Simulation summary

* Y2TeSe2 [Immm], Te vacancy: r2SCAN+rVV10 with HSE06 band edges (remark: further charges may be stable) charge-state transition level (2+/+) referenced to the VBM 1.48 eV, charge-state transition level (2+/+) under the CBM 0.66 eV